Calculated properties

Q: What does r2SCAN+rVV10 give for CePuPBr2 in P3m1?
A: The unit cell volume is 146.2 Å³ and the number of atoms in the cell is 5.

Q: What does PW91 give for GaAl2N3 in No. 186?
A: The volume of the conventional unit cell (Z = 2) is 133.0 Å³ and the volume per atom is 11.08 Å³.

Q: What does r2SCAN+rVV10 give for Mo3As5 in Cm?
A: The conventional cell volume (Z = 4) is 553.9 Å³ and the volume per atom is 17.31 Å³.

Q: What does PET-OMat-S (machine-learned potential) give for TaVPd10 in C2/m?
A: The unit cell volume is 365.3 Å³ and the number of formula units Z is 2.

Task: estimate the r2SCAN+rVV10 result for Th2CS2 in No. 164.
Answer: unit-cell volume 124.7 Å³ and number of formula units Z 1

Task: estimate the DFT (PBEsol) result for CsNaF2 in No. 123.
Answer: unit cell volume (4 atoms) 86.49 Å³ and volume per atom 21.62 Å³

Q: What does optB88-vdW give for NaLi2AgI4 in No. 121?
A: The unit cell volume (16 atoms) is 584.3 Å³.

Task: estimate the r2SCAN+rVV10 result for Cs4LaU3Se8 in No. 166.
Answer: unit cell volume (hexagonal axes, Z = 3) 1655 Å³ and volume per atom 34.47 Å³

Q: What does r2SCAN meta-GGA give for RbReO4 in I41/a?
A: The unit cell volume is 450.7 Å³ and the number of formula units Z is 4.

Task: estimate the PET-MAD (a learned potential that was trained on r2SCAN), at its own relaxed structure and not DFT's result for B11 ZrAg.
Answer: volume of the conventional unit cell 80.52 Å³ and number of atoms in the cell 4

Q: What does SevenNet-0 (machine-learned potential) give for Na3Ag3P2 in No. 47?
A: The unit-cell volume is 198.6 Å³ and the number of formula units Z is 1.

Task: estimate the PET-OMAD-S (machine-learned potential) result for Ti2NbCN2 in Amm2.
Answer: unit cell volume (Z = 4) 238.4 Å³

Q: What does DFT (PBEsol) give for InGaZnO4 in No. 160?
A: The cell volume V (hexagonal axes) is 245.9 Å³, the number of atoms in the cell is 21 and the volume per atom is 11.71 Å³.

Task: estimate the DFT (PBEsol) result for Al2NP in No. 115.
Answer: cell volume V 59.83 Å³, number of atoms in the cell 4 and volume per atom 14.96 Å³

Task: estimate the DFT (PBEsol) result for CuAu-ordered InGaP2 in No. 115.
Answer: volume of the conventional unit cell 90.65 Å³ and number of formula units Z 1

Q: What does r2SCAN meta-GGA give for Hf3ZrN4 in No. 44?
A: The cell volume V is 186.4 Å³, the number of formula units Z is 2 and the volume per atom is 11.65 Å³.